First-principles data

1. tetragonal SnZnSe2 [P4/mmm]: PBE unit cell volume (4 atoms) 87.24 Å³
2. monoclinic Al4As3Sb [Pm]: PBE unit cell volume 200.3 Å³, number of formula units Z 1
3. monoclinic AlAs3O9 [Cc]: r2SCAN unit cell volume 677.6 Å³, number of formula units Z 4, volume per atom 13.03 Å³
4. YSc3GaN5 [P1]: PBEsol unit cell volume 115.9 Å³, number of atoms in the cell 10
5. tetragonal Ni2Zn2PAs [P4mm]: PBEsol unit cell volume 78.54 Å³, number of formula units Z 1, volume per atom 13.09 Å³
6. orthorhombic FeCr2Br6 [Pnnm]: r²SCAN+U+rVV10 unit cell volume (18 atoms) 471.8 Å³
7. monoclinic elemental sulfur [P21/c]: rev-vdW-DF2 unit cell volume (28 atoms) 668.2 Å³
8. Hf4ZrC4P [R3m]: MACE-MPA-0 (machine-learned potential) unit cell volume (hexagonal axes, Z = 3) 407.5 Å³
9. tetragonal Cd2CoGe2O7 [P-421m]: PBE+U unit cell volume (24 atoms) 347.3 Å³, volume per atom 14.47 Å³
10. tetragonal SrAg2O2 [I41/amd]: LDA+U unit cell volume 312.3 Å³, number of atoms in the cell 20, volume per atom 15.62 Å³
11. hexagonal Ti3Pt3Al2 [P63/mcm]: r2SCAN unit cell volume 252.8 Å³, number of atoms in the cell 16
12. orthorhombic lead monosulfide [Cmcm]: rVV10 unit cell volume 215.9 Å³, number of formula units Z 4